Computed values

1. In4As2PSb in I-4: PET-OMAD-S+D3(BJ) (machine-learned potential) lowest optical phonon at the zone centre (negative if imaginary) 44.95 cm⁻¹
2. KSrAs in F-43m: DFT-LDA lowest optical phonon at the zone centre (negative if imaginary) 123.4 cm⁻¹
3. SrBi2Ga2O7 in R32: DFT (PBEsol) lowest optical phonon at the zone centre (negative if imaginary) -81.16 cm⁻¹, mean electronic relative permittivity 3.905, long-wavelength refractive index (mean over directions) 1.976, birefringence (extraordinary less ordinary index) -0.179
4. AgPtNiZn in I-4m2: DFT (PBEsol) lowest optical phonon at the zone centre (negative if imaginary) 140.8 cm⁻¹, resistivity from phonons at 300 K (in the basal plane) 6.294 μΩ cm, resistivity from phonons at 300 K (along c) 5.216 μΩ cm, electron-phonon coupling constant λ 0.192, electrons' mean free path at 300 K 15.83 nm
5. Pd5Hf in Cmmm, in the Pd5Zn lattice: SevenNet-l3i5 (machine-learned potential) lowest optical phonon at the zone centre (negative if imaginary) 113.8 cm⁻¹
6. Mo8NbW in P-1, in the Mo8CrW lattice: PET-OMat-S (machine-learned potential) lowest optical phonon at the zone centre (negative if imaginary) 147.0 cm⁻¹
7. Zr2Ru in P-3m1, in the Ta2Ru lattice: DFT (PBEsol) lowest optical phonon at the zone centre (negative if imaginary) 126.0 cm⁻¹
8. BeO in P42/mnm: DFT (PBEsol) lowest optical phonon at the zone centre (negative if imaginary) 180.9 cm⁻¹, mean lattice thermal conductivity at 300 K 211.5 W/(m K), lattice thermal conductivity across the c axis at 300 K 167.5 W/(m K), lattice thermal conductivity along the c axis at 300 K 299.6 W/(m K), mean lattice thermal conductivity at 300 K with a single isotope of each element 213.6 W/(m K); vs experiment: BeO (P63mc): thermal conductivity = 2.1 W/(cm K), or 210 W/(m K) (ceramic, 98% BeO); BeO (bromellite, P63mc): thermal conductivity = 370 W/(m K) (in the basal plane); BeO (wurtzite, P63mc): thermal conductivity = 260 W/(m K)